{"formula": "monoclinic Tl₂Mn₃S₆ (thallium manganese sulfide)", "sg": "C2/m", "xc": "r2SCAN", "computed band gap [eV]": 0.00}
{"formula": "monoclinic LuCrO₂ (lutetium chromium oxide)", "sg": "P2/c", "xc": "HSE06", "computed band gap [eV]": 0.44}
{"formula": "orthorhombic SbNS₂Cl₆", "sg": "Immm", "case": "at 4 GPa", "xc": "DD-RSH-CAM", "computed band gap [eV]": 3.07}
{"formula": "KCaUBr6", "sg": "P-31c", "xc": "HSE06", "computed band gap [eV]": 3.26}
{"formula": "monoclinic BaPtP₂ (barium platinum phosphide)", "sg": "Cm", "xc": "HSE06", "computed band gap [eV]": 0.25}
{"formula": "orthorhombic Cu₂HgSnSe₂Te₂", "sg": "Fmm2", "case": "+1% [010] uniaxial strain, lateral dimensions fixed", "xc": "r2SCAN", "computed band gap [eV]": 0.00}
{"formula": "tetragonal PrCoSb₂ (praseodymium cobalt antimonide)", "sg": "P4/nmm", "xc": "HSE06", "remark": "4f levels left out", "computed band gap [eV]": 0.00}
{"formula": "FrNiAsO4", "sg": "R-3", "xc": "HSE06", "computed band gap [eV]": 4.44}